GGA-PBEsol run on CuLi2IrH6 (P-3m1) finished: unit cell volume (10 atoms) = 93.63 Å³
PET-OMat-S (machine-learned potential) run on MgAu₂SiTe₄ (I4̄2m) finished: unit cell volume = 503.0 Å³, number of atoms in the cell = 16
HSE run on RhSbS (P2₁3) finished: unit cell volume (12 atoms) = 218.2 Å³
r²SCAN run on ordered Sc₀.₅Al₀.₅N (Pca2₁) finished: unit cell volume = 190.4 Å³, number of atoms in the cell = 16, volume per atom = 11.90 Å³